We ran r²SCAN+rVV10 shifted to the HSE06 gap on Fr2NaAs (space group P63/mmc) and found that its computed excess of the optical onset over the energy gap is 0.22 eV, its direct absorption onset at α = 10 μm⁻¹ is 1.75 eV, its absorption coefficient at 589 nm from direct transitions is 60 per μm and its theoretical maximum power conversion efficiency of a 0.5 μm thick solar cell from direct absorption is 6.6 %.